We ran r2SCAN+rVV10 on Mn₃Sb₄(N₂H₄)₂(OH)₂S₈ [P1̄, #2] and found that its total spin moment is 0.00 μB per formula unit.